DFT results

formula & space group & method & remark & result \\
\hline
PbMgSeTe & R3m & PET-MAD-S 1.6 (machine-learned potential) & - & cell volume (hexagonal axes, Z = 3) 333.1 Å³ \\
InS & Fm-3m & r²SCAN & - & cell volume 179.1 Å³; number of formula units Z 4 \\
Sr$_{21}$Nd$_6$O$_{26}$ & I4/mmm, tetragonal & r²SCAN & - & cell volume 1828 Å³; number of atoms in the cell 106 \\
ZrHfSiO$_6$ & P2, monoclinic & GGA-PBEsol & - & cell volume (9 atoms) 186.1 Å³ \\
BeCu$_2$SnTe$_4$ & I-42m, tetragonal & r²SCAN & - & cell volume (16 atoms) 432.3 Å³ \\
Hf$_3$Rh$_3$SiGe$_2$ & P-6, hexagonal & GGA-PBE & - & cell volume 147.3 Å³; number of formula units Z 1; volume per atom 16.37 Å³ \\
Hf$_9$Cd$_3$CN$_2$ & P-3m1, trigonal & GGA-PBEsol & - & cell volume (15 atoms) 259.7 Å³ \\
GeSnTe2 & P4/mmm & LAK & - & cell volume (4 atoms) 126.8 Å³; volume per atom 31.71 Å³ \\
NiPd & P4/nmm, tetragonal & PET-OMat-S (machine-learned potential) & - & cell volume 52.44 Å³; number of formula units Z 2 \\
rock-salt TiC & Fm-3m & MACE-MPA-0 (machine-learned potential) & - & cell volume (8 atoms) 81.32 Å³; volume per atom 10.17 Å³ \\
Sc$_3$ZnN & Cmcm, orthorhombic & MACE-MPA-0 (machine-learned potential) & - & cell volume (20 atoms) 344.1 Å³ \\
TiVMo$_2$N$_4$ & P3m1, trigonal & GGA-PBEsol & - & cell volume 75.19 Å³; number of formula units Z 1 \\
LuScAu$_2$O$_6$ & P2/m, monoclinic & GGA-PBEsol & - & cell volume 133.0 Å³; number of atoms in the cell 10; volume per atom 13.30 Å³ \\
Mg2Zn5Se7 & R3m & PET-OMat-S (machine-learned potential) & - & cell volume (hexagonal axes) 1031 Å³; number of formula units Z 3 \\
rock-salt yttrium arsenide & Fm-3m, cubic & GGA-PBEsol & - & cell volume 190.0 Å³; number of formula units Z 4; volume per atom 23.75 Å³ \\
hexagonal FeInO3 & P63/mmc & r²SCAN+U & - & cell volume 118.2 Å³; number of formula units Z 2; volume per atom 11.82 Å³ \\
Sr3Ga2SnGe & Imm2 & HSE & - & cell volume (14 atoms) 412.5 Å³ \\
AgCu$_2$VSe$_4$ & P-42m, tetragonal & GGA-PBEsol & - & cell volume (Z = 1) 183.6 Å³ \\
Sn$_2$BiAs & R-3m, rhombohedral & r²SCAN+rVV10 & - & cell volume (hexagonal axes) 325.2 Å³; number of atoms in the cell 12; volume per atom 27.10 Å³ \\
RbCO$_3$ & R-3c, rhombohedral & r²SCAN & - & cell volume (hexagonal axes) 604.9 Å³; number of atoms in the cell 30 \\
WCoB & Pnma, orthorhombic & r²SCAN & - & cell volume (12 atoms) 121.0 Å³ \\
Cd$_3$SSe$_2$ & Cc, monoclinic & r²SCAN & - & cell volume (Z = 4) 663.2 Å³ \\
Na2AgAsS4 & I-4 & PET-MAD-S 1.6 (machine-learned potential) & - & cell volume (Z = 2) 370.2 Å³; volume per atom 23.14 Å³ \\
MnFe$_5$Tl$_4$ & P4/mmm, tetragonal & HSE & doubtful: the cell isn't fully relaxed & cell volume 189.9 Å³; number of atoms in the cell 10; volume per atom 18.99 Å³ \\